Task: estimate the r²SCAN shifted to the HSE06 gap result for hexagonal LaSiO3F [P-62c, hexagonal].
Answer: refractive index at long wavelengths 1.69, electronic permittivity 2.87, refractive index at 589 nm 1.71, birefringence at long wavelengths 0.002, birefringence at 589 nm 0.002 and Abbe number 75

Task: estimate the r²SCAN+rVV10 shifted to the HSE06 gap result for triclinic C11H17ClO2 [P-1, triclinic].
Answer: refractive index at long wavelengths 1.65, electronic permittivity 2.72, refractive index at 589 nm 1.67, birefringence at long wavelengths 0.121, birefringence at 589 nm 0.135 and Abbe number 49

Q: What does r²SCAN shifted to the HSE06 gap give for tetragonal GaCo2Nb2Sb [I-42d, tetragonal]?
A: The refractive index at long wavelengths is 4.52, the electronic permittivity is 20.5, the refractive index at 589 nm is 6.44, the birefringence at long wavelengths is 0.008, the birefringence at 589 nm is 0.076 and the onset of direct absorption at 1 per μm is 1.62 eV.

Q: What does r²SCAN+rVV10 shifted to the HSE06 gap give for triclinic C10H16N10OS2 [P-1, triclinic]?
A: The refractive index at long wavelengths is 1.90, the electronic permittivity is 3.63, the refractive index at 589 nm is 2.03, the birefringence at long wavelengths is 0.350, the birefringence at 589 nm is 0.508 and the Abbe number is 7.4.

Task: estimate the r²SCAN shifted to the HSE06 gap result for rhombohedral RhRbSeS [R3m, rhombohedral].
Answer: refractive index at long wavelengths 2.94, electronic permittivity 8.62, refractive index at 589 nm 3.63, birefringence at long wavelengths 0.600, birefringence at 589 nm 0.882 and onset of direct absorption at 1 per μm 2.14 eV

Task: estimate the r²SCAN shifted to the HSE06 gap result for AgZnPdF6 [C2/c].
Answer: refractive index at long wavelengths 1.99, electronic permittivity 3.97, refractive index at 589 nm 2.42, birefringence at long wavelengths 0.199, birefringence at 589 nm 0.509 and onset of direct absorption at 1 per μm 1.83 eV

Task: estimate the r²SCAN+rVV10 shifted to the HSE06 gap result for Tl2ReBr4Cl2 [C2/m].
Answer: refractive index at long wavelengths 2.20, electronic permittivity 4.85, refractive index at 589 nm 2.32, birefringence at long wavelengths 0.042, birefringence at 589 nm 0.046 and onset of direct absorption at 1 per μm 2.85 eV

Task: estimate the r²SCAN shifted to the HSE06 gap result for Na4MgF6 [R-3c].
Answer: refractive index at long wavelengths 1.33, electronic permittivity 1.78, refractive index at 589 nm 1.34, birefringence at long wavelengths 0.002, birefringence at 589 nm 0.002 and Abbe number 110

Task: estimate the r²SCAN shifted to the HSE06 gap result for orthorhombic U2CrSrN5 [Immm, orthorhombic].
Answer: refractive index at long wavelengths 3.40, electronic permittivity 11.5, refractive index at 589 nm 3.82, birefringence at long wavelengths 0.469, birefringence at 589 nm 0.808 and onset of direct absorption at 1 per μm 1.69 eV

Task: estimate the r²SCAN+rVV10 shifted to the HSE06 gap result for C6H6N4S4 [C2/c].
Answer: refractive index at long wavelengths 1.91, electronic permittivity 3.65, refractive index at 589 nm 1.96, birefringence at long wavelengths 0.317, birefringence at 589 nm 0.344 and Abbe number 25

Q: What does r²SCAN shifted to the HSE06 gap give for Nd2SiO5 [P21/c]?
A: The refractive index at long wavelengths is 1.86, the electronic permittivity is 3.44, the refractive index at 589 nm is 1.88, the birefringence at long wavelengths is 0.039, the birefringence at 589 nm is 0.042 and the Abbe number is 51.

Task: estimate the r²SCAN+rVV10 shifted to the HSE06 gap result for monoclinic Co4Cs7Se8 [C2/c, monoclinic].
Answer: refractive index at long wavelengths 2.27, electronic permittivity 5.15, refractive index at 589 nm 1.76, birefringence at long wavelengths 0.013, birefringence at 589 nm 0.311 and onset of direct absorption at 1 per μm 1.48 eV

Q: What does r²SCAN shifted to the HSE06 gap + spin-orbit coupling give for BaPaPO2 [P4mm]?
A: The refractive index at long wavelengths is 2.59, the electronic permittivity is 6.69, the refractive index at 589 nm is 2.98, the birefringence at long wavelengths is 0.505, the birefringence at 589 nm is 0.794 and the onset of direct absorption at 1 per μm is 2.21 eV.

Task: estimate the r²SCAN+rVV10 shifted to the HSE06 gap result for monoclinic C16H14ClNO [P21, monoclinic].
Answer: refractive index at long wavelengths 1.76, electronic permittivity 3.11, refractive index at 589 nm 1.80, birefringence at long wavelengths 0.095, birefringence at 589 nm 0.108 and Abbe number 28

Q: What does r²SCAN+rVV10 shifted to the HSE06 gap give for orthorhombic ordered Rb0.5Na2.5P [Immm, orthorhombic]?
A: The refractive index at long wavelengths is 2.64, the electronic permittivity is 6.95, the refractive index at 589 nm is 2.81, the birefringence at long wavelengths is 0.085, the birefringence at 589 nm is 0.512 and the onset of direct absorption at 1 per μm is 0.63 eV.

Q: What does r²SCAN+rVV10 shifted to the HSE06 gap give for orthorhombic CaLiNa2Cl5 [Cmc21, orthorhombic]?
A: The refractive index at long wavelengths is 1.64, the electronic permittivity is 2.68, the refractive index at 589 nm is 1.66, the birefringence at long wavelengths is 0.011, the birefringence at 589 nm is 0.012 and the Abbe number is 46.